Calculated properties

With r2SCAN, we obtain for CaYPd6B (R-3m, #166) a magnetic moment per atom of 0.00 μB per atom.

With r2SCAN, we obtain for Hf2NiAu3 (P4mm, #99) a maximum ρλ over the transport axes of 202 ×10⁻¹⁶ Ω m².

With r2SCAN, we obtain for TiMo (Cmmm) a ratio of absorption cross-section to particle volume for a small sphere suspended in water at wavelengths of 400 to 700 nm of 13 μm²/μm³ and a ratio of absorption cross-section to particle volume for a small sphere suspended in water at wavelengths of 700 to 1350 nm of 3.9 μm²/μm³.

Calculations on Ni17O4(AsO6)2(AsO4)4 (P2/m) with r²SCAN+U yield a formation energy of -1.37 eV per atom.

With r2SCAN, we obtain for SmCuO2 (R-3m) an ion-clamped dielectric constant of 4.66, a vibrational part of the static dielectric constant of 6.62, a n of 2.16, a birefringence magnitude of 0.151, a sub-bandgap reflectance of 0.135 and an electronic polarizability volume of 8.65 Å³ per formula unit.

With r2SCAN, we obtain for dilute-limit Se incorporation in Ta3S2 (Aem2, #39) (remark: it replaces S; with a chemical potential of -2.18 eV for the replaced atom) a heat of solution with respect to the pure elemental solute of -1.48 eV.

Calculations on CuAuGa2Te4 (I-4) with r²SCAN+rVV10 and r²SCAN yield a largest squared electromechanical coupling factor for thickness-shear vibration of 0.2 %, a maximum clamped-film piezoelectric constant e31,f of 0.11 C m⁻² and a largest energy harvesting figure of merit e31,f²/ε of 0.09 GPa.

Calculations on C10H14Cu2I2N4Se2 (P2_1/c, #14) with r²SCAN+rVV10 yield a principal component of the electric field gradient at the copper site of -0.95 ×10²¹ V/m², an asymmetry parameter η of the Cu EFG tensor of 0.82, a magnitude of CQ(Cu) of 5.06 MHz, a highest Cu NQR frequency of 2.80 MHz, a principal component of the electric field gradient at the selenium site of 52.9 ×10²¹ V/m² and an asymmetry parameter η of the Se EFG tensor of 0.67.